First-principles data

* MnMgBi2S4Br2 (C2/m): HSE06 computed E_g 2.49 eV
* Ga6Fe6U (Immm): r2SCAN computed E_g 0.00 eV
* Ba4SeS5 (Cm): DD-PBE0 computed E_g 2.93 eV
* ZrCu2Si2 (Fmmm): HSE06 computed E_g 0.00 eV
* K2UMoO12I2 (P21/c): HSE06 computed E_g 3.88 eV
* Bi2LiK2RbCs2 (R3m): PBEsol computed E_g 0.42 eV
* MoW3Sn4Ti6O32 (P1): HSE06 computed E_g 3.52 eV
* Re4S4TeSe3 (R3m): HSE06 computed E_g 0.48 eV
* CuGd2FrS4 (Cmcm): HSE06 computed E_g 1.88 eV
* Na2B2S5 (Pnma): HSE06 computed E_g 3.71 eV
* AlTi4S8 (R-3m): r2SCAN computed E_g 0.00 eV
* Ga5H9 (I4mm), at 0.5 GPa: HSE06+D3 computed E_g 3.19 eV